Simulation summary

crystal  symmetry  system  functional  remark  result
tetragonal Hf2Rh5PtB  #107  -  r2SCAN, Reuss's bound at 300 K  -  Reuss bulk modulus at 300 K by r2SCAN 236.9 GPa
orthorhombic RbMgAuS2  #67  -  r²SCAN  without LO-TO splitting  highest zone-center phonon 376 cm⁻¹
hexagonal CdSe(11-20)/CuGaSe2(101) heterostructure  -  -  r2SCAN+rVV10 with HSE06 band edges  -  valence offset (film less substrate) -0.650 eV; conduction offset (film less substrate) -0.556 eV
orthorhombic K2ZnSi2O6  #20  holes  r2SCAN + SOC  The holes are so heavy that they may hop rather than move in bands, which the calculation assumes  highest power factor over relaxation time (300 K) 9.2 ×10¹⁰ W/(m K² s); highest power factor over relaxation time (600 K) 11 ×10¹⁰ W/(m K² s); highest power factor over relaxation time (900 K) 11 ×10¹⁰ W/(m K² s)
monoclinic Cs2ZnO2  #14  -  r²SCAN  -  bulk modulus 31 GPa
rhombohedral In2Ga2AsP3  #160  at 2 GPa  HSE06  -  volume 23.2 Å³ per atom
K3AlAs2  P-1  Mg on Al's site, site 2i at 0.43 0.28 0.08, in the growth that favours it most  r2SCAN+rVV10 with HSE06 band edges  further charges may be stable  formation energy with Fermi level at valence band top (charge 0) 0.54 eV; formation energy with Fermi level at valence band top (charge -1) 0.90 eV
tetragonal Zr5Co  #123  -  PET-OMat-S (machine-learned potential)  -  shear modulus (Hill average) 29.74 GPa; Young's modulus (Hill average) 80.77 GPa; elastic constant C11 150.9 GPa; elastic constant C12 63.77 GPa; elastic constant C13 77.86 GPa; elastic constant C33 114.6 GPa
AuGaS2  I-42d  on the lattice of AgGaS2  PBEsol  -  lowest optical phonon at the zone centre (negative if imaginary) -26.63 cm⁻¹
YAlSi  Cmcm  -  r²SCAN  -  mean Bader basin volume (Y) 16.0 Å³; mean Bader basin volume (Al) 14.1 Å³; mean Bader basin volume (Si) 28.7 Å³
La4AsN2Te2  C2/m  -  r2SCAN+rVV10  -  distance to the next valence band of its spin 0.00 eV
InAl5As6  C222  -  r²SCAN  -  hole mass (harmonic mean over directions) 0.249 m_e; shear modulus (Hill average) 41.94 GPa; Young's modulus (Hill average) 105.6 GPa; Poisson's ratio (Hill average) 0.259; Vickers hardness (empirical estimate) 6.333 GPa